- AuSbO3 (C2/m): r2SCAN phonon free energy Fph(50 K) 65 meV/atom, phonon free energy Fph(100 K) 62 meV/atom, phonon free energy Fph(200 K) 49 meV/atom, phonon free energy Fph(298 K) 29 meV/atom, phonon free energy Fph(600 K) -68 meV/atom, phonon free energy Fph(1000 K) -253 meV/atom
- Cs₂NaGaF₆ (R3̄m, no. 166): r2SCAN phonon free energy Fph(50 K) 40 meV/atom, phonon free energy Fph(100 K) 37 meV/atom, phonon free energy Fph(200 K) 19 meV/atom, phonon free energy Fph(298 K) -8 meV/atom, phonon free energy Fph(600 K) -132 meV/atom, phonon free energy Fph(1000 K) -355 meV/atom
- LuY₃O₆ (C2, no. 5): r2SCAN phonon free energy Fph(50 K) 59 meV/atom, phonon free energy Fph(100 K) 58 meV/atom, phonon free energy Fph(200 K) 49 meV/atom, phonon free energy Fph(298 K) 31 meV/atom, phonon free energy Fph(600 K) -59 meV/atom, phonon free energy Fph(1000 K) -235 meV/atom
- Ag₂O(SO₄) (C2/m, no. 12): r2SCAN phonon free energy Fph(50 K) 74 meV/atom, phonon free energy Fph(100 K) 70 meV/atom, phonon free energy Fph(200 K) 56 meV/atom, phonon free energy Fph(298 K) 35 meV/atom, phonon free energy Fph(600 K) -65 meV/atom, phonon free energy Fph(1000 K) -251 meV/atom
- SnP₂Se₆ (R3, no. 146): r²SCAN+rVV10 phonon free energy Fph(50 K) 34 meV/atom, phonon free energy Fph(100 K) 28 meV/atom, phonon free energy Fph(298 K) -26 meV/atom, phonon free energy Fph(600 K) -166 meV/atom, phonon free energy Fph(1000 K) -411 meV/atom
- silica (I4̄2d, no. 122): r2SCAN phonon free energy Fph(50 K) 105 meV/atom, phonon free energy Fph(100 K) 104 meV/atom, phonon free energy Fph(200 K) 98 meV/atom, phonon free energy Fph(298 K) 86 meV/atom, phonon free energy Fph(600 K) 22 meV/atom, phonon free energy Fph(1000 K) -112 meV/atom
- RbLuBeF₆ (P2₁/m, no. 11): r2SCAN phonon free energy Fph(50 K) 57 meV/atom, phonon free energy Fph(100 K) 54 meV/atom, phonon free energy Fph(200 K) 41 meV/atom, phonon free energy Fph(298 K) 20 meV/atom, phonon free energy Fph(600 K) -84 meV/atom, phonon free energy Fph(1000 K) -278 meV/atom
- Ag2SnSeS2 (Cmc21): r²SCAN+rVV10 phonon free energy Fph(50 K) 25 meV/atom, phonon free energy Fph(100 K) 17 meV/atom, phonon free energy Fph(200 K) -11 meV/atom, phonon free energy Fph(298 K) -50 meV/atom, phonon free energy Fph(600 K) -213 meV/atom, phonon free energy Fph(1000 K) -488 meV/atom
- Sr₂TiO(PO₄)₂ (Cc, no. 9): r2SCAN phonon free energy Fph(50 K) 83 meV/atom, phonon free energy Fph(100 K) 82 meV/atom, phonon free energy Fph(200 K) 73 meV/atom, phonon free energy Fph(298 K) 58 meV/atom, phonon free energy Fph(600 K) -22 meV/atom, phonon free energy Fph(1000 K) -181 meV/atom
- Ca₂MgPtO₆ (P2₁/c, no. 14): r2SCAN phonon free energy Fph(50 K) 63 meV/atom, phonon free energy Fph(100 K) 62 meV/atom, phonon free energy Fph(200 K) 53 meV/atom, phonon free energy Fph(298 K) 37 meV/atom, phonon free energy Fph(600 K) -49 meV/atom, phonon free energy Fph(1000 K) -220 meV/atom
- grossite (calcium dialuminate): r2SCAN phonon free energy Fph(50 K) 86 meV/atom, phonon free energy Fph(100 K) 85 meV/atom, phonon free energy Fph(200 K) 80 meV/atom, phonon free energy Fph(298 K) 68 meV/atom, phonon free energy Fph(600 K) 1 meV/atom, phonon free energy Fph(1000 K) -141 meV/atom
- defect chalcopyrite CdAl₂Te₄: r²SCAN+rVV10 phonon free energy Fph(50 K) 27 meV/atom, phonon free energy Fph(100 K) 21 meV/atom, phonon free energy Fph(200 K) -5 meV/atom, phonon free energy Fph(298 K) -41 meV/atom, phonon free energy Fph(600 K) -194 meV/atom, phonon free energy Fph(1000 K) -457 meV/atom
- SrNi₂As₂ (I4/mmm, no. 139): r2SCAN phonon free energy Fph(50 K) 26 meV/atom, phonon free energy Fph(100 K) 21 meV/atom, phonon free energy Fph(200 K) -2 meV/atom, phonon free energy Fph(298 K) -36 meV/atom, phonon free energy Fph(600 K) -184 meV/atom, phonon free energy Fph(1000 K) -439 meV/atom
- Mg₂GaVO₆ (R3, no. 146): r2SCAN phonon free energy Fph(50 K) 74 meV/atom, phonon free energy Fph(100 K) 73 meV/atom, phonon free energy Fph(200 K) 67 meV/atom, phonon free energy Fph(298 K) 54 meV/atom, phonon free energy Fph(600 K) -21 meV/atom, phonon free energy Fph(1000 K) -175 meV/atom
- CdSnAsP (R3m, no. 160): r²SCAN+rVV10 phonon free energy Fph(50 K) 30 meV/atom, phonon free energy Fph(100 K) 24 meV/atom, phonon free energy Fph(298 K) -32 meV/atom, phonon free energy Fph(600 K) -178 meV/atom, phonon free energy Fph(1000 K) -431 meV/atom
- Na₄BiPu₃S₈ (R3̄m, no. 166): r2SCAN phonon free energy Fph(50 K) 29 meV/atom, phonon free energy Fph(100 K) 24 meV/atom, phonon free energy Fph(200 K) 4 meV/atom, phonon free energy Fph(298 K) -27 meV/atom, phonon free energy Fph(600 K) -167 meV/atom, phonon free energy Fph(1000 K) -411 meV/atom